crystal, symmetry, method, result
S2Sb2Te, R-3m, r2SCAN+rVV10, exfoliation energy 18.5 meV/Å^2; per-atom exfoliation energy 52 meV per atom; single-layer ionization energy (IE) 6.06 eV
Ca(PF6)2 (calcium hexafluorophosphate), P-4m2, r2SCAN+rVV10, exfoliation energy 10.0 meV/Å^2; per-atom exfoliation energy 17 meV per atom; single-layer ionization energy (IE) 10.89 eV; electron affinity (EA) of a single layer 1.79 eV
silver protactinium chloride (AgPaCl6), C2/m, r2SCAN+rVV10, exfoliation energy 12.9 meV/Å^2; per-atom exfoliation energy 64 meV per atom; single-layer ionization energy (IE) 7.09 eV
TiSeS, R3m, r2SCAN+rVV10, exfoliation energy 18.5 meV/Å^2; per-atom exfoliation energy 65 meV per atom; exfoliation energy from a more stable stacking 21.2 meV/Å^2; single-layer electronic density of states at the Fermi energy 0.13 per eV per atom; energy overlap between the valence and conduction bands of a single layer 0.06 eV
titanium niobium selenide (Ti3NbSe8), R-3m, r2SCAN+rVV10, exfoliation energy 20.3 meV/Å^2; per-atom exfoliation energy 73 meV per atom; exfoliation energy from a more stable stacking 23.0 meV/Å^2; single-layer electronic density of states at the Fermi energy 0.48 per eV per atom; single-layer work function Φ 5.33 eV
GeS, Pnma, r2SCAN+rVV10, exfoliation energy 29.5 meV/Å^2; per-atom exfoliation energy 118 meV per atom; single-layer ionization energy (IE) 5.33 eV; electron affinity (EA) of a single layer 3.35 eV; layer height h from lowest to highest nucleus 2.60 Å
Cl2F2Np, P-1, r2SCAN+rVV10, exfoliation energy 12.3 meV/Å^2; per-atom exfoliation energy 45 meV per atom; single-layer ionization energy (IE) 7.59 eV; electron affinity (EA) of a single layer 6.04 eV
ThS3, P21/m, r2SCAN+rVV10, exfoliation energy 17.8 meV/Å^2; per-atom exfoliation energy 51 meV per atom; single-layer ionization energy (IE) 6.44 eV